Computed values

K2Ba4Ni5TeO18 (P-3m1, trigonal) was studied in r²SCAN+U, where its conventional cell volume (Z = 1) equals 409.5 Å³.

Within r²SCAN+SOC, HfZrNbN2 (R3m, rhombohedral) is found to have a volume of the unit cell (hexagonal axes) of 202.6 Å³ and a number of atoms in the cell of 15.

Within DFT-r2SCAN, Ra2Hf2Si3O12 (P213, cubic) is found to have a unit cell volume of 1110 Å³, a number of formula units Z of 4 and a volume per atom of 14.61 Å³.

Within DFT-r2SCAN, CaPtGa2 (Cmcm, orthorhombic) is found to have a unit cell volume (16 atoms) of 305.4 Å³.

NdCdOBr3 (R-3m, rhombohedral) was studied in r²SCAN+rVV10, where its volume of the conventional unit cell (hexagonal axes, Z = 6) equals 933.8 Å³ and its volume per atom equals 25.94 Å³.

CsTl2VS4 (I-42m, tetragonal) was studied in DFT-PBE, where its cell volume equals 501.6 Å³, its number of formula units Z equals 2 and its volume per atom equals 31.35 Å³.

Within r²SCAN+U+rVV10, Mn2GeCl6 (C2/m) is found to have a cell volume of 435.8 Å³ and a number of atoms in the cell of 18.

Si2ON2 (Cmc21, orthorhombic) was studied in revTPSS, where its cell volume (20 atoms) equals 240.8 Å³.

Se (P3121, trigonal) was studied in PBE+D3(BJ), where its volume of the unit cell equals 72.61 Å³ and its number of atoms in the cell equals 3.

Within r²SCAN+U, PuTiF7 (P21, monoclinic) is found to have a unit-cell volume (Z = 2) of 274.9 Å³.

w-AlN was studied in DFT-r2SCAN, where its cell volume V (Z = 2) equals 41.56 Å³.

Ba6Au2I3Br (C2/m, monoclinic) was studied in r²SCAN+rVV10, where its unit cell volume equals 984.2 Å³, its number of formula units Z equals 2 and its volume per atom equals 41.01 Å³.

Within r²SCAN+U, Li5Fe3Sn2O10 (P-1, triclinic) is found to have a cell volume (Z = 1) of 196.2 Å³.

YPtSn (F-43m, cubic) was studied in DFT-PBEsol, where its unit-cell volume (Z = 4) equals 283.1 Å³.

Within DFT-PBEsol, In2CF2 (P-3m1, trigonal) is found to have a volume of the unit cell of 65.48 Å³ and a number of formula units Z of 1.

Ge5Si (Imm2) was studied in PET-OMat-S (machine-learned potential), where its cell volume V equals 278.7 Å³ and its number of formula units Z equals 2.

Within r²SCAN+U, Li2CrO3 (I4/mmm) is found to have a unit cell volume of 98.52 Å³, a number of atoms in the cell of 12 and a volume per atom of 8.210 Å³.

RbTlSc2Se4 (P-6m2, hexagonal) was studied in GAM, where its cell volume (Z = 1) equals 229.8 Å³.

Within MACE-MPA-0 (machine-learned potential), inverse Heusler Mn2CoGe is found to have a cell volume (16 atoms) of 190.2 Å³.

Within r²SCAN+U, MnTiIrO6 (Cmm2, orthorhombic) is found to have a volume of the unit cell (Z = 16) of 1460 Å³.

Within DFT-r2SCAN, Ti10Ni9Sb10 (P1) is found to have a cell volume V of 509.8 Å³ and a number of atoms in the cell of 29.

α-CsReO4 (I41/amd, tetragonal) was studied in DFT-r2SCAN, where its unit cell volume (24 atoms) equals 515.3 Å³ and its volume per atom equals 21.47 Å³.

Within PET-MAD-S 1.6+D3(BJ) (machine-learned potential), HgMg4S5 (I-4m2, tetragonal) is found to have a unit-cell volume of 459.9 Å³ and a number of formula units Z of 2.

Within PET-OMAD-S (machine-learned potential), AgLiTa2S6 (Cmmm, orthorhombic) is found to have a cell volume (Z = 2) of 393.6 Å³ and a volume per atom of 19.68 Å³.